Calculated properties

tetragonal MgCdCo2Ni2In2 [P-4m2, tetragonal], at a pressure of 6 GPa by PBEsol+DMFT => Sommerfeld coefficient γ 23.192 mJ/(mol K²)
tetragonal FePd4In5 [P4/mmm, tetragonal] by PBEsol+DMFT => Sommerfeld coefficient γ 30.52 mJ/(mol K²)
tetragonal TiTaGe [I4/mmm, tetragonal], (001) surface plane, 7.1 Å thin film by PBEsol+DMFT => Sommerfeld coefficient γ 7.437 mJ/(mol K²)
Mo [Fm-3m] by PBEsol+DMFT => Sommerfeld coefficient γ 3.306 mJ/(mol K²); vs observed: Mo (Im-3m): Sommerfeld coefficient 1.83 mJ/(mol K²)
orthorhombic Co5Ti [Amm2, orthorhombic] by PBEsol+DMFT => Sommerfeld coefficient γ 57.114 mJ/(mol K²)
2H-VS2 [P63/mmc] by PBEsol+DMFT => Sommerfeld coefficient γ 12.003 mJ/(mol K²)
cubic Ti3Ni [Pm-3n, cubic] by PBEsol+DMFT => Sommerfeld coefficient γ 20.372 mJ/(mol K²)
tetragonal Ru2Ni3Ag [P4/mmm, tetragonal] by PBEsol+DMFT => Sommerfeld coefficient γ 23.868 mJ/(mol K²)
rhombohedral Nb7Fe6 [R-3m, rhombohedral] by PBEsol+DMFT => Sommerfeld coefficient γ 136.2 mJ/(mol K²)
rhombohedral Hf2ZrVN4 [R3m, rhombohedral], (11-20) surface plane, 4.7 Å thin film by PBEsol+DMFT => Sommerfeld coefficient γ 6.392 mJ/(mol K²)
Ti2Sn, film, in (10-10) orientation,, approximately 8 Å thick, with Pb on the outermost Sn sites by PBEsol+DMFT => Sommerfeld coefficient γ 8.400 mJ/(mol K²)
orthorhombic CoNiAgCu [Pmm2, orthorhombic] by PBEsol+DMFT => Sommerfeld coefficient γ 113.76 mJ/(mol K²)
ZrRhCuSi2 [I-4m2], (100) surface, 3.7 Å film by PBEsol+DMFT => Sommerfeld coefficient γ 9.265 mJ/(mol K²)
hexagonal ScNiSn [P-62m, hexagonal] by PBEsol+DMFT => Sommerfeld coefficient γ 2.946 mJ/(mol K²)
TiMo5 [P-3m1] by PBEsol+DMFT => Sommerfeld coefficient γ 8.094 mJ/(mol K²)
hexagonal CoCN2 [P6_3/mmc, hexagonal], -3% (0001) biaxial strain, out-of-plane dimension fixed by PBEsol+DMFT => Sommerfeld coefficient γ 4.332 mJ/(mol K²)
orthorhombic Pt5PdCo6 [Immm, orthorhombic], +0.8% biaxial strain parallel to (001) by PBEsol+DMFT => Sommerfeld coefficient γ 261.4 mJ/(mol K²)
hexagonal CuNiSn [P-62m, hexagonal], at the lattice parameters of PdNiSn by PBEsol+DMFT => Sommerfeld coefficient γ 5.256 mJ/(mol K²)
tetragonal TaNi2Al3 [P4/mmm, tetragonal] by PBEsol+DMFT => Sommerfeld coefficient γ 5.040 mJ/(mol K²)
monoclinic CrV3P4 [Pm, monoclinic], +1% biaxial strain parallel to (001) by PBEsol+DMFT => Sommerfeld coefficient γ 12.680 mJ/(mol K²)
cubic RhPtNiGa [F-43m, cubic], +2.25% biaxial strain parallel to (110) by PBEsol+DMFT => Sommerfeld coefficient γ 31.264 mJ/(mol K²)
Pd3O8 [R-3], on the lattice of Ni3O8 by PBEsol+DMFT => Sommerfeld coefficient γ 22.56 mJ/(mol K²)
cubic NiAuTe [F-43m, cubic] by PBEsol+DMFT => Sommerfeld coefficient γ 4.755 mJ/(mol K²)
Ca2PtPdPb4 [Amm2] by PBEsol+DMFT => Sommerfeld coefficient γ 6.440 mJ/(mol K²)
tetragonal TiNbN2 [I4_1/amd, tetragonal] by PBEsol+DMFT => Sommerfeld coefficient γ 4.784 mJ/(mol K²)
orthorhombic Hf2RuN [Immm, orthorhombic] by PBEsol+DMFT => Sommerfeld coefficient γ 7.864 mJ/(mol K²)
trigonal Ni2Ga2Al [P-3m1, trigonal], +0.5% biaxial strain parallel to (0001) by PBEsol+DMFT => Sommerfeld coefficient γ 3.640 mJ/(mol K²)
trigonal SnV2S5Te [P3m1, trigonal] by PBEsol+DMFT => Sommerfeld coefficient γ 41.805 mJ/(mol K²)
Hf3ZrPd2 [P4mm] by PBEsol+DMFT => Sommerfeld coefficient γ 10.956 mJ/(mol K²)
tetragonal La3FeSb [P4mm, tetragonal] by PBEsol+DMFT => Sommerfeld coefficient γ 10.450 mJ/(mol K²)
tetragonal VIr, (101) surface plane, 4.4 Å thin film by PBEsol+DMFT => Sommerfeld coefficient γ 10.074 mJ/(mol K²)
orthorhombic Sc2MnCuSi4 [Amm2, orthorhombic], +1.2% biaxial strain parallel to (001) by PBEsol+DMFT => Sommerfeld coefficient γ 13.056 mJ/(mol K²)